AcBr3 [P63/m] | r2SCAN+rVV10 | valence-band separation Ev1 − Ev2: 0.00 eV
C16H11FO4 [P-1] | r2SCAN+rVV10 | hole eff. mass (5° from bc-plane normal): 4.3 mₑ | hole effective mass along a direction 4° from [01−1]: 26 mₑ | effective hole mass at 24 degrees from the direction perpendicular to the a–c plane: 48 mₑ
Ba4PtN [C2/m] | r2SCAN+rVV10 (remark: metallic, and in good metals electrons carry most of the heat) | ratio of bulk modulus to shear modulus: 3.28 | longitudinal wave speed cL: 2.21 km s⁻¹ | transverse sound velocity: 1.03 km s⁻¹ | Debye sound velocity vD: 1.16 km s⁻¹ | TD: 101 K | theoretical minimum κL: 0.20 W/mK
MgCuZn [Pm] | HSE | atomic volume: 15 Å³/atom
MgBi2Te4 [R-3m], 2D sheet, 1 layer | rVV10 | mh* (harmonic average over directions): 0.446 mₑ
LiMgBrCl2 [P21/m] | HSE | calculated Eg^dir: 6.30 eV | calculated Eg^SOC: 6.17 eV | calculated min. direct gap (incl. SOC): 6.17 eV
Y4Hf2ZrO12 [P1] | SevenNet-l3i5+D3(BJ) (machine-learned potential) | heat of formation: -3.6 eV atom⁻¹
hexagonal carbon (0001)/hexagonal boron nitride (0001) interface | r2SCAN+rVV10 with HSE06 band edges (remark: this method failed a lab check: a barrier's change between two metals on one substrate) | n-type Schottky barrier: 3.48 eV | p-type Schottky barrier: 2.03 eV
Sr8NiPd2 [C2/m] | r2SCAN+rVV10 | spontaneous magnetization: 0.010 T | spin polarization at EF: 2 %
NiRh4Ir5 [P4/mmm] | r²SCAN | nickel 3d density of states at the Fermi energy per eV per nickel atom: 1.04 | rhodium 4d density of states at the Fermi energy per eV per rhodium atom: 0.99 | iridium 5d density of states at the Fermi energy per eV per iridium atom: 1.02
ZrS3 [Cmcm] | HSE | ε_inf: 6.39 | refractive index (RI): 2.53 | Δn: 0.536 | below-bandgap Fresnel reflectance: 0.187 | electronic polarizability volume: 13.1 Å³ per formula unit
Ta3NbMoS10 [R3m] | r2SCAN+rVV10 | calculated bandgap: 0.0 eV
Zn2SnSiP4 [I-4], gadolinium-for-zinc substitution, site 2c at 0 0.5 0.25 | HSE (remark: further charges may be stable; 4f levels left out) | transition level (+1/-1) above Ev: 1.84 eV | transition level (+1/-1) below Ec: 0.11 eV
Cr2Mn21C6 [P1] | r²SCAN | D(EF): 0.45 per eV per atom
CrMoF6 [R-3] | r2SCAN+U | root mean square atomic displacement (Cr, ∥ c, 298 K): 0.069 Å | √⟨u_⊥c²⟩ of Cr at 298 K: 0.073 Å | root mean square atomic displacement (Mo, ∥ c, 298 K): 0.068 Å | √⟨u_⊥c²⟩ of Mo at 298 K: 0.073 Å | root mean square atomic displacement (F, ∥ c, 298 K): 0.108 Å | √⟨u_⊥c²⟩ of F at 298 K: 0.103 Å
Sr2Al2Si [C2/m] | r²SCAN | modulus of rigidity (G): 33.1 GPa | Young's modulus (Y): 79.4 GPa | negative ratio of transverse to axial strain: 0.20 | density ρ: 3.06 g cm⁻³ | bulk modulus of elasticity: 43.2 GPa | A^U: 0.41